First-principles data

Calculations on RbSrRuO4 in P4/nmm with r²SCAN yield a net magnetic moment of 0.00 μB per formula unit.

Calculations on KInH₄ in I4₁/a, no. 88 with r2SCAN+rVV10 yield a magnetic moment of 0.00 μB per formula unit.

With r²SCAN, we obtain for Sn₃W₂O₉ in P2₁3, no. 198 a magnetic moment per formula unit of 0.00 μB.

With PBEsol, we obtain for Sc₃Ir₂Co in P3̄m1, no. 164 a magnetic moment per formula unit of 0.28 μB.

With r²SCAN, we obtain for Na₂GeTeO₆ in P2₁/c, no. 14 a magnetic moment of 0.00 μB/formula unit.

With r2SCAN+SOC, we obtain for Co2Ni3Ag in P4/mmm (remark: another spin order may be lower) a total spin moment of 5.83 μB per formula unit.

Calculations on Ca2MoInN in P4/mmm with LDA yield a magnetic moment of 0.41 μB/formula unit.

Calculations on La₂NiOsO₆ in R3̄, no. 148 with r²SCAN yield a magnetic moment per formula unit of 0.00 μB.

Calculations on Mn2Ni3Sb in P-3m1 with PBE (remark: another spin order may be lower) yield a magnetic moment of 8.47 μB per formula unit.

With r2SCAN+rVV10, we obtain for Sr2MnO2Cl2 in I4/mmm (remark: other calculations of this phase find no net moment) a total spin moment per formula unit of 4.98 μB.

With r2SCAN+rVV10, we obtain for SbO(PO₄) in C2/c, no. 15 a magnetic moment per formula unit of 0.00 μB.

With r²SCAN, we obtain for ZnIn₂As₂Br₂ in Pmn2₁, no. 31 a magnetic moment of 0.00 μB/formula unit.

With PBEsol+U+SOC, we obtain for Gd₂Cu₂S₅ in P4₂/m, no. 84 (remark: another spin order may be lower) a magnetic moment per formula unit of 13.88 μB.

Calculations on BeP₂O₆ in I4̄2d, no. 122 with r²SCAN yield a total magnetic moment per formula unit of 0.00 μB.

With AM05, we obtain for BiMnO₃ in R3m, no. 160 a total spin moment of 4.0 μB per formula unit.

Calculations on Ca₂PbGe₂ in P4/mbm, no. 127 with r²SCAN yield a net moment of 0.00 μB/formula unit.